Simulation summary

Ba5Bi2O10 (Cc)
functional: r²SCAN shifted to the HSE06 gap
photon energy hν at the 1 per micron onset of direct absorption: 2.92 eV
calculated optical absorption onset relative to Eg: 0.13 eV
photon energy hν at the 10 per micron onset of direct absorption: 3.41 eV
α at 589 nm (direct transitions only): 0.00 per μm
ideal solar conversion efficiency of a 0.5 micron thick PV cell without phonon-assisted absorption: 5.4 %

monoclinic SrNiF4 (strontium nickel fluoride) (P21/c)
functional: r²SCAN+U shifted to the HSE06 gap
photon energy hν at the 1 per micron onset of direct absorption: 6.42 eV
calculated optical absorption onset relative to Eg: 0.05 eV
photon energy hν at the 10 per micron onset of direct absorption: 6.96 eV
α at 589 nm (direct transitions only): 0.00 per μm
ideal solar conversion efficiency of a 0.5 micron thick PV cell without phonon-assisted absorption: 0.0 %

orthorhombic SrTm2O4 (strontium thulium oxide) (Pnma)
functional: r²SCAN shifted to the HSE06 gap
remark: 4f levels left out
photon energy hν at the 1 per micron onset of direct absorption: 6.10 eV
calculated optical absorption onset relative to Eg: 0.72 eV
photon energy hν at the 10 per micron onset of direct absorption: 6.53 eV
α at 589 nm (direct transitions only): 0.00 per μm
ideal solar conversion efficiency of a 0.5 micron thick PV cell without phonon-assisted absorption: 0.0 %

CH6LiN5O5 (P21/c)
functional: r²SCAN+rVV10 shifted to the HSE06 gap
photon energy hν at the 1 per micron onset of direct absorption: 4.74 eV
calculated optical absorption onset relative to Eg: 0.03 eV
photon energy hν at the 10 per micron onset of direct absorption: 4.74 eV
α at 589 nm (direct transitions only): 0.00 per μm
ideal solar conversion efficiency of a 0.5 micron thick PV cell without phonon-assisted absorption: 0.0 %

TmMo2O7F (P2/c)
functional: r²SCAN shifted to the HSE06 gap
remark: 4f levels left out
photon energy hν at the 1 per micron onset of direct absorption: 4.86 eV
calculated optical absorption onset relative to Eg: 0.47 eV
photon energy hν at the 10 per micron onset of direct absorption: 4.98 eV
α at 589 nm (direct transitions only): 0.00 per μm
ideal solar conversion efficiency of a 0.5 micron thick PV cell without phonon-assisted absorption: 0.0 %

monoclinic CaK3HP2O8 (C2/m)
functional: r²SCAN shifted to the HSE06 gap
photon energy hν at the 1 per micron onset of direct absorption: 8.31 eV
calculated optical absorption onset relative to Eg: 1.41 eV
photon energy hν at the 10 per micron onset of direct absorption: 8.64 eV
α at 589 nm (direct transitions only): 0.00 per μm
ideal solar conversion efficiency of a 0.5 micron thick PV cell without phonon-assisted absorption: 0.0 %

Ta2O5 (Cm)
functional: r²SCAN shifted to the HSE06 gap
photon energy hν at the 1 per micron onset of direct absorption: 4.82 eV
calculated optical absorption onset relative to Eg: 0.14 eV
photon energy hν at the 10 per micron onset of direct absorption: 5.21 eV
α at 589 nm (direct transitions only): 0.00 per μm
ideal solar conversion efficiency of a 0.5 micron thick PV cell without phonon-assisted absorption: 0.0 %

triclinic KMnS2O8 (P-1)
functional: r²SCAN+U shifted to the HSE06 gap
photon energy hν at the 1 per micron onset of direct absorption: 3.01 eV
calculated optical absorption onset relative to Eg: 0.19 eV
photon energy hν at the 10 per micron onset of direct absorption: 3.92 eV
α at 589 nm (direct transitions only): 0.00 per μm
ideal solar conversion efficiency of a 0.5 micron thick PV cell without phonon-assisted absorption: 4.1 %

monoclinic Li2Sn(OH)6·2H2O (P21/c)
functional: r²SCAN+rVV10 shifted to the HSE06 gap
photon energy hν at the 1 per micron onset of direct absorption: 6.59 eV
calculated optical absorption onset relative to Eg: 0.26 eV
photon energy hν at the 10 per micron onset of direct absorption: 7.09 eV
α at 589 nm (direct transitions only): 0.00 per μm
ideal solar conversion efficiency of a 0.5 micron thick PV cell without phonon-assisted absorption: 0.0 %

monoclinic MnTiO4 (manganese titanium oxide) (P2/c)
functional: r²SCAN+U shifted to the HSE06 gap
photon energy hν at the 1 per micron onset of direct absorption: 3.09 eV
calculated optical absorption onset relative to Eg: 0.12 eV
photon energy hν at the 10 per micron onset of direct absorption: 3.19 eV
α at 589 nm (direct transitions only): 0.00 per μm
ideal solar conversion efficiency of a 0.5 micron thick PV cell without phonon-assisted absorption: 3.4 %

monoclinic Tm5B2O6F9 (C2/c)
functional: r²SCAN shifted to the HSE06 gap
remark: 4f levels left out
photon energy hν at the 1 per micron onset of direct absorption: 8.61 eV
calculated optical absorption onset relative to Eg: 0.46 eV
photon energy hν at the 10 per micron onset of direct absorption: 8.88 eV
α at 589 nm (direct transitions only): 0.00 per μm
ideal solar conversion efficiency of a 0.5 micron thick PV cell without phonon-assisted absorption: 0.0 %

orthorhombic LaAmZr2O7 (lanthanum americium zirconium oxide) (Imma)
functional: r²SCAN shifted to the HSE06 gap
photon energy hν at the 1 per micron onset of direct absorption: 3.34 eV
calculated optical absorption onset relative to Eg: 0.11 eV
photon energy hν at the 10 per micron onset of direct absorption: 3.79 eV
α at 589 nm (direct transitions only): 0.00 per μm
ideal solar conversion efficiency of a 0.5 micron thick PV cell without phonon-assisted absorption: 1.6 %

triclinic C15H9NO3 (P-1)
functional: r²SCAN+rVV10 shifted to the HSE06 gap
photon energy hν at the 1 per micron onset of direct absorption: 3.30 eV
calculated optical absorption onset relative to Eg: 0.11 eV
photon energy hν at the 10 per micron onset of direct absorption: 3.34 eV
α at 589 nm (direct transitions only): 0.00 per μm
ideal solar conversion efficiency of a 0.5 micron thick PV cell without phonon-assisted absorption: 2.2 %

Na5AcO4 (C2/m)
functional: r²SCAN shifted to the HSE06 gap
photon energy hν at the 1 per micron onset of direct absorption: 3.93 eV
calculated optical absorption onset relative to Eg: 0.40 eV
photon energy hν at the 10 per micron onset of direct absorption: 4.76 eV
α at 589 nm (direct transitions only): 0.00 per μm
ideal solar conversion efficiency of a 0.5 micron thick PV cell without phonon-assisted absorption: 0.5 %

C8H8FNO2 (P21/c)
functional: r²SCAN+rVV10 shifted to the HSE06 gap
photon energy hν at the 1 per micron onset of direct absorption: 5.11 eV
calculated optical absorption onset relative to Eg: 0.16 eV
photon energy hν at the 10 per micron onset of direct absorption: 5.16 eV
α at 589 nm (direct transitions only): 0.00 per μm
ideal solar conversion efficiency of a 0.5 micron thick PV cell without phonon-assisted absorption: 0.0 %

tetragonal lithium strontium orthosilicate (I-42m)
functional: r²SCAN shifted to the HSE06 gap
photon energy hν at the 1 per micron onset of direct absorption: 7.45 eV
calculated optical absorption onset relative to Eg: 0.51 eV
photon energy hν at the 10 per micron onset of direct absorption: 8.05 eV
α at 589 nm (direct transitions only): 0.00 per μm
ideal solar conversion efficiency of a 0.5 micron thick PV cell without phonon-assisted absorption: 0.0 %

tetragonal Ba2SmUO6 (barium samarium uranium oxide) (I4/m)
functional: r²SCAN+U shifted to the HSE06 gap
remark: 4f levels left out
photon energy hν at the 1 per micron onset of direct absorption: 5.51 eV
calculated optical absorption onset relative to Eg: 1.56 eV
photon energy hν at the 10 per micron onset of direct absorption: 5.75 eV
α at 589 nm (direct transitions only): 0.00 per μm
ideal solar conversion efficiency of a 0.5 micron thick PV cell without phonon-assisted absorption: 0.0 %

CsGaO2 (Pbca)
functional: r²SCAN shifted to the HSE06 gap
photon energy hν at the 1 per micron onset of direct absorption: 5.14 eV
calculated optical absorption onset relative to Eg: 0.16 eV
photon energy hν at the 10 per micron onset of direct absorption: 5.72 eV
α at 589 nm (direct transitions only): 0.00 per μm
ideal solar conversion efficiency of a 0.5 micron thick PV cell without phonon-assisted absorption: 0.0 %

rhombohedral CaSeF6 (R-3)
functional: r²SCAN shifted to the HSE06 gap
photon energy hν at the 1 per micron onset of direct absorption: 6.02 eV
calculated optical absorption onset relative to Eg: 0.05 eV
photon energy hν at the 10 per micron onset of direct absorption: 6.09 eV
α at 589 nm (direct transitions only): 0.00 per μm
ideal solar conversion efficiency of a 0.5 micron thick PV cell without phonon-assisted absorption: 0.0 %

trigonal BaCaS2O8 (P-3m1)
functional: r²SCAN shifted to the HSE06 gap
photon energy hν at the 1 per micron onset of direct absorption: 7.57 eV
calculated optical absorption onset relative to Eg: 0.38 eV
photon energy hν at the 10 per micron onset of direct absorption: 8.78 eV
α at 589 nm (direct transitions only): 0.00 per μm
ideal solar conversion efficiency of a 0.5 micron thick PV cell without phonon-assisted absorption: 0.0 %

monoclinic CaBa2B2S6 (C2/m)
functional: r²SCAN shifted to the HSE06 gap
photon energy hν at the 1 per micron onset of direct absorption: 3.79 eV
calculated optical absorption onset relative to Eg: 0.64 eV
photon energy hν at the 10 per micron onset of direct absorption: 4.12 eV
α at 589 nm (direct transitions only): 0.00 per μm
ideal solar conversion efficiency of a 0.5 micron thick PV cell without phonon-assisted absorption: 0.8 %

RbSrBiBr6 (P-31c)
functional: r²SCAN shifted to the HSE06 gap with spin–orbit coupling
photon energy hν at the 1 per micron onset of direct absorption: 3.51 eV
calculated optical absorption onset relative to Eg: 0.01 eV
photon energy hν at the 10 per micron onset of direct absorption: 3.51 eV
α at 589 nm (direct transitions only): 0.00 per μm
ideal solar conversion efficiency of a 0.5 micron thick PV cell without phonon-assisted absorption: 1.2 %

Li2BeBr4 (I-42m)
functional: r²SCAN+rVV10 shifted to the HSE06 gap
photon energy hν at the 1 per micron onset of direct absorption: 6.32 eV
calculated optical absorption onset relative to Eg: 0.07 eV
photon energy hν at the 10 per micron onset of direct absorption: 7.07 eV
α at 589 nm (direct transitions only): 0.00 per μm
ideal solar conversion efficiency of a 0.5 micron thick PV cell without phonon-assisted absorption: 0.0 %

trigonal SrCa2Sc6O12 (strontium calcium scandium oxide) (P-3)
functional: r²SCAN shifted to the HSE06 gap
photon energy hν at the 1 per micron onset of direct absorption: 5.16 eV
calculated optical absorption onset relative to Eg: 0.60 eV
photon energy hν at the 10 per micron onset of direct absorption: 6.29 eV
α at 589 nm (direct transitions only): 0.00 per μm
ideal solar conversion efficiency of a 0.5 micron thick PV cell without phonon-assisted absorption: 0.0 %